Computed values

[MACE-MPA-0 (machine-learned potential)] TiCSi2O8 (C2, #5): unit-cell volume (24 atoms) = 306.7 Å³
[r²SCAN+D3(BJ)-ATM] Ca2MgSi3 (R-3m, #166): unit-cell volume (hexagonal axes) = 351.3 Å³, number of formula units Z = 3
[MACE-MPA-0 (machine-learned potential)] Ti2GeSi3 (C2, #5): unit-cell volume (12 atoms) = 174.3 Å³
[OFR2] PtGe (P63/mmc): unit-cell volume = 67.77 Å³, number of formula units Z = 2